compound	symmetry	theory	result
tetragonal IrPt4Al5	P4/mmm, No. 123	HSEsol	conventional cell volume (Z = 1) 139.3 Å³
orthorhombic NaAgH2O2	Pma2, No. 28	DFT-PBEsol	conventional cell volume 122.1 Å³; number of formula units Z 2
orthorhombic RaVHO2	Cmcm, No. 63	r2SCAN+U+rVV10	conventional cell volume (Z = 4) 285.8 Å³
CuAlSiTe4	I-4	DFT-PBEsol	cell volume V 401.2 Å³; number of atoms in the cell 14; volume per atom 28.65 Å³
orthorhombic CaLaCu4	Immm, No. 71	DFT (r2SCAN)	unit cell volume 240.6 Å³; number of formula units Z 2
ZrAgAl	P-6m2	DFT (r2SCAN)	volume of the conventional unit cell 55.90 Å³; number of formula units Z 1
monoclinic Hg5S2SeTe2	C2/m, No. 12	hybrid DFT (HSE06)	unit cell volume 495.3 Å³; number of formula units Z 2
orthorhombic In3As2N	Cmc2_1, No. 36	MACE-MPA-0 (machine-learned potential)	unit cell volume 574.7 Å³; number of atoms in the cell 24; volume per atom 23.95 Å³
RbMgH2F	P4/mmm	DFT (r2SCAN)	conventional cell volume 68.13 Å³; number of atoms in the cell 5; volume per atom 13.63 Å³
rock-salt SrSe	Fm-3m	B3LYP	volume of the conventional unit cell 256.1 Å³; number of formula units Z 4
hexagonal Co3Ni	P6_3/mmc, No. 194	DFT-PBEsol	volume of the conventional unit cell 82.65 Å³; number of formula units Z 2; volume per atom 10.33 Å³
Magnéli phase Ti6O11	P-1, No. 2	r2SCAN+U	volume of the unit cell (34 atoms) 362.4 Å³
monoclinic CdZn5S4Se2	Cm, No. 8	MACE-MPA-0+D3(BJ) (machine-learned potential)	unit-cell volume (Z = 2) 513.3 Å³; volume per atom 21.39 Å³
hexagonal Nb3VS6	P6_322, No. 182	r2SCAN+rVV10	volume of the unit cell (20 atoms) 351.2 Å³
orthorhombic Nb6Mo3W	Amm2, No. 38	hybrid DFT (HSE06)	unit cell volume 335.1 Å³; number of formula units Z 2; volume per atom 16.76 Å³
BeGa2O4	P21/m	DFT (r2SCAN)	cell volume V 157.2 Å³; number of atoms in the cell 14
orthorhombic Tb3BO6	Cmc2_1, No. 36	DFT-PBE	unit cell volume 506.0 Å³; number of formula units Z 4
triclinic Co2Sb2O5	P1, No. 1	r2SCAN+U+rVV10	unit cell volume 840.2 Å³; number of formula units Z 6
tetragonal W2RuPt	P4/mmm, No. 123	r2SCAN-L	unit cell volume 60.78 Å³; number of formula units Z 1
tetragonal BeOsGe	I4mm, No. 107	PET-OMat-S (machine-learned potential)	unit cell volume (6 atoms) 73.99 Å³
CaO	-	PET-MAD-S 1.6 (machine-learned potential)	unit cell volume (8 atoms) 110.5 Å³; volume per atom 13.81 Å³
orthorhombic Ni3Cu3Sn2	Amm2, No. 38	PET-OMat-S (machine-learned potential)	unit cell volume (Z = 2) 217.5 Å³
tetragonal YPdAg2	I4/mmm, No. 139	DFT (r2SCAN)	unit cell volume 150.8 Å³; number of formula units Z 2
rhombohedral Pb2SSe	R-3m, No. 166	PET-OMAD-S (machine-learned potential)	unit cell volume (hexagonal axes) 324.6 Å³; number of formula units Z 3; volume per atom 27.05 Å³